DFT results

According to r2SCAN+rVV10, the (2 0 -1) surface of As2 O1 S2 in P-1, No. 2 (remark: may be polar) has a specific surface energy of 0.29 J/m^2.
According to r2SCAN+rVV10, Ca2 La1 Na1 Se4 in P2/m, No. 10 has an average Na Bader charge of 0.86 e, an average Ca Bader charge of 1.50 e, an average La Bader charge of 1.85 e and an average Se Bader charge of -1.43 e.
At the PBEsol level, ordered In0.6Al0.4As in I-4m2, No. 119 shows a calculated bandgap of 0.32 eV.
According to PET-MAD-S 1.6 (machine-learned potential), Ag1 As1 Li2 S4 in I-42m, No. 121 has a frequency of the lowest Γ-point optical mode (negative values denote imaginary frequencies) of 58.79 cm-1.
At the r²SCAN level, a random alloy of CaFe3CuAl8 in I4/mmm shows a volume of 14.9 Å³ per atom.
According to r²SCAN, N2 Nb1 Ti1 in Pmm2, No. 25 has a λep of 0.514 and an electron mean free path at 300 K of 3.474 nm.
At the r2SCAN+rVV10 level, BaCuCrTe3 in P21/m shows an energy above the ground-state hull of 42 meV/atom, an atomisation energy per atom of 3.83 eV/atom, a mass density of 6.25 g/cm3 and a formation enthalpy with spin-orbit coupling of -0.883 eV/atom.
According to r²SCAN, lenaite (AgFeS2) has an average on-site plus induced spin moment μs per Fe of 4.25 μ_B.
According to r2SCAN+U, LiTlPuCl6 in P-31c has an occupation n_6s per Tl atom of 2.0, a DOS-weighted average of E − E_VBM over occupied Tl 6s states of -2.67 eV, an occupation n_6p per Tl atom of 0.6, an occupation n_6d per Pu atom of 2.2, an occupation n_5f per Pu atom of 4.8 and a DOS-weighted average of E − E_VBM over occupied Pu 5f states of -1.79 eV.
According to r2SCAN+rVV10, S6 Te1 Ti2 in C2/m, No. 12 has an elastic tensor component C11 of 48.5 GPa, an elastic tensor component C12 of 18.1 GPa, an elastic tensor component C13 of 43.0 GPa, an elastic tensor component C22 of 134 GPa, an elastic tensor component C23 of 18.3 GPa and an elastic tensor component C33 of 66.0 GPa.
According to r2SCAN+rVV10, Al1 Ge6 Li1 in P-1, No. 2 has a modulus of rigidity of 50 GPa and a Young modulus of 121 GPa.
According to TM, Cu1 N2 Ta1 in I41/amd, No. 141 has a formation energy of -0.48 eV/atom.